Calculated properties

Within DFT-PBEsol, Rb2PdC2 [P-3m1, No. 164] is found to have a volume of the unit cell (5 atoms) of 128.7 Å³.
Within DFT-PBEsol, Al (aluminum) [Cmcm, No. 63] is found to have a volume of the unit cell (4 atoms) of 69.29 Å³.
LaCoSi [I41md] was studied in MS1, where its volume of the unit cell (Z = 4) equals 238.7 Å³.
Within SCAN, iseite (Mn2Mo3O8) is found to have a volume of the unit cell of 294.6 Å³ and a number of atoms in the cell of 26.